Computed values

[HSE] Ag2Ta2(P2O7)3 [P63/m]: theoretical electronic band gap = 3.44 eV
[r²SCAN] VRh4Pt4 [I4/mmm], (110) face, 11.5 Å slab: theoretical electronic band gap = 0.00 eV
[HSE] AlSbO3 [R-3]: theoretical electronic band gap = 4.13 eV
[HSE] AlCu11 [C2/m]: theoretical electronic band gap = 0.00 eV
[LDA] KNaCuAs [Ama2]: theoretical electronic band gap = 0.90 eV
[r2SCAN+rVV10] BiTeO4 [Cc]: theoretical electronic band gap = 3.05 eV
[r²SCAN] Ti12ZnIn3 [P4/mmm]: theoretical electronic band gap = 0.00 eV
[HSE] SrYNaSe3 [Cmcm]: theoretical electronic band gap = 2.50 eV
[HSE] B2NP [P-4m2], (110) biaxial strain, ε = -3%: theoretical electronic band gap = 1.84 eV
[GW (G0W0 from r2SCAN)] nickel(II) sulfate [Cmcm]: theoretical electronic band gap = 5.98 eV
[HSE] Ba3Lu2MoO9 [P-3m1]: theoretical electronic band gap = 3.09 eV
[HSE] TlSeO4 [R32]: theoretical electronic band gap = 2.93 eV